Formula	Space group	System	Method	Remark	Result
C12H8CdN10S2	Aea2	-	r²SCAN+rVV10	-	11 component of the elastic stiffness tensor in Voigt notation 35.5 GPa; 12 component of the elastic stiffness tensor in Voigt notation 6.2 GPa; 13 component of the elastic stiffness tensor in Voigt notation 18.4 GPa; 22 component of the elastic stiffness tensor in Voigt notation 18.5 GPa; 23 component of the elastic stiffness tensor in Voigt notation 7.5 GPa; 33 component of the elastic stiffness tensor in Voigt notation 26.4 GPa
FeMn<sub>3</sub>Cl<sub>8</sub>	C2/m	-	r²SCAN+U+rVV10	-	conduction-band effective mass along b 1.6 m₀
RbH<sub>4</sub>Cl	Pmmn	-	DFT (r2SCAN)	-	Rb-site V<sub>zz</sub> -3.47 ×10²¹ V/m²; Rb quadrupolar asymmetry parameter η<sub>Q</sub> 0.93; Rb quadrupolar coupling magnitude 11.2 MHz; highest nuclear quadrupole resonance frequency of rubidium 6.35 MHz; Cl-site V<sub>zz</sub> 0.056 ×10²¹ V/m²; Cl quadrupolar asymmetry parameter η<sub>Q</sub> 0.57
monoclinic FeAsO<sub>4</sub>	-	300 K	r²SCAN+U	-	κ<sub>L</sub> along a 4.6 W/(m K); κ<sub>lat</sub> (b axis) 3.5 W/(m K); c-axis lattice thermal conductivity 5.6 W/(m K)
non-crystalline Hf<sub>0.5</sub>Al<sub>0.29</sub>La<sub>0.21</sub>O<sub>1.476</sub>N<sub>0.182</sub>	-	-	r²SCAN+rVV10	a learned potential made the glass	mass density ρ<sub>m</sub> 7.240 g/cm^3; elastic modulus 128.080 GPa; mean cationic coordination number ⟨CN⟩ 5.807; mean bond length ⟨d⟩ 2.158 angstrom; energy of formation -3.362 eV/atom
CdBiSb	C2/m	-	r²SCAN+rVV10	-	PDOS(E<sub>F</sub>) of cadmium 4d orbitals per eV per atom of Cd 0.007; PDOS(E<sub>F</sub>) of bismuth 6s orbitals per eV per atom of Bi 0.022; PDOS(E<sub>F</sub>) of bismuth 6p orbitals per eV per atom of Bi 0.50; PDOS(E<sub>F</sub>) of antimony 5s orbitals per eV per atom of Sb 0.042; PDOS(E<sub>F</sub>) of antimony 5p orbitals per eV per atom of Sb 0.39
Cu<sub>4</sub>SrSb<sub>4</sub>	I4/m	-	PET-OMAD-S (machine-learned potential)	-	mean atomic volume 21 Å^3/atom
AlCuPtIr	F-43m	-	DFT (r2SCAN)	-	11 component of the elastic stiffness tensor in Voigt notation 297 GPa; 12 component of the elastic stiffness tensor in Voigt notation 205 GPa; 44 component of the elastic stiffness tensor in Voigt notation 130 GPa
SnIn<sub>3</sub>AuSb	Pmm2	bismuth dopant on a tin site (BiSn), on 1 of 4 sublattice sites	hybrid DFT (HSE06)	doubtful	substitutional energy -0.1 eV
Sc2C	P-3m1	-1% biaxial strain in the (0001) plane	DFT (r2SCAN)	without LO-TO splitting	maximum zone-center phonon frequency (no LO-TO splitting) 491 1/cm
zinc blende MnTe	-	-	r²SCAN+rVV10	-	magnetization M 0.0 μB per atom
CdY<sub>2</sub>Ge<sub>2</sub>	P4/mbm	-	DFT (r2SCAN)	-	bulk modulus K 80 GPa
Ga<sub>2</sub>Nb<sub>3</sub>HfC<sub>2</sub>	P3m1	-	DFT (r2SCAN)	-	N(E<sub>F</sub>) with SOC 0.35 per eV per atom
K2MnGeF6	R-3	(10-10) surface, 3.5 Å film	HSE12	-	maximum local spin moment 4.120 μB
Ba3SnSeS3	R3m	(10-11) surface	DFT (r2SCAN)	-	E<sub>surf</sub> 0.3 J/m^2
Ga4In3P5As2	R3m	-3% biaxial strain in the (0001) plane	DFT (PBEsol)	doubtful: the gap is so narrow that the bands may be crossed or inverted	calculated E<sub>g</sub>^dir 0.139 eV